Q: What does r²SCAN+rVV10 give for CaLa4P5 in No. 71?
A: The mean interband ε2 from 800 to 2500 nm is 6.7.

Q: What does DFT (r2SCAN) give for Ni2TeTh2 in No. 12?
A: The mean interband ε2 from 800 to 2500 nm is 29.

Task: estimate the DFT (r2SCAN) result for IrOTi3 in No. 63.
Answer: mean interband ε2 from 800 to 2500 nm 39

Q: What does DFT (r2SCAN) give for Cu2Pd4Zn3 in No. 164?
A: The mean interband ε2 from 800 to 2500 nm is 30.

Task: estimate the DFT (r2SCAN) result for Pd4Te in P-421c.
Answer: mean interband ε2 from 800 to 2500 nm 42

Task: estimate the DFT (r2SCAN) result for Ti3NbGa2N2 in P3m1.
Answer: mean interband ε2 from 800 to 2500 nm 31

Task: estimate the DFT (r2SCAN) result for Ag6Sr2Zn3 in No. 167.
Answer: mean interband ε2 from 800 to 2500 nm 35

Task: estimate the DFT (r2SCAN) result for Al6Ge4PtY2 in No. 166.
Answer: mean interband ε2 from 800 to 2500 nm 16

Q: What does DFT (r2SCAN) give for BBi2O5 in No. 36?
A: The mean interband ε2 from 800 to 2500 nm is 4.9.

Task: estimate the DFT (r2SCAN) result for Mg3Ni2Si4 in No. 12.
Answer: mean interband ε2 from 800 to 2500 nm 30

Task: estimate the DFT (r2SCAN) result for Mg2Ni3Sn3 in No. 193.
Answer: mean interband ε2 from 800 to 2500 nm 38

Q: What does DFT (r2SCAN) give for LaTiPt2Cu in I-4m2?
A: The mean interband ε2 from 800 to 2500 nm is 39.